First-principles data

Within r²SCAN, KFe2Sb2 in Cmmm is found to have a unit cell volume (20 atoms) of 520.0 Å³.
Within r²SCAN, CuGa<sub>5</sub>Se<sub>8</sub> in P-4 is found to have a unit cell volume (14 atoms) of 334.3 Å³.
CSiO<sub>4</sub> in F-43m was studied in PBE, where its unit cell volume (24 atoms) equals 324.7 Å³ and its volume per atom equals 13.53 Å³.
Ga<sub>2</sub>NP in P3m1 was studied in PBEsol, where its unit cell volume (Z = 2) equals 123.8 Å³.
La<sub>4</sub>Cu<sub>3</sub>Sb<sub>8</sub> in I-42m was studied in r²SCAN, where its unit cell volume equals 795.9 Å³ and its number of atoms in the cell equals 30.
ThCN in C2/m was studied in r2SCAN+rVV10, where its unit cell volume equals 200.9 Å³ and its number of atoms in the cell equals 12.
Within r²SCAN, NiAl<sub>4</sub>Ga in P4/mmm is found to have a unit cell volume (6 atoms) of 98.37 Å³.
ZnTaSbO<sub>6</sub> in P4<sub>2</sub>nm was studied in HSE06, where its unit cell volume equals 205.9 Å³ and its number of formula units Z equals 2.